MgCd2Bi2 (P-3m1)
functional: DFT (r2SCAN)
magnetic moment: 0.00 μB/formula unit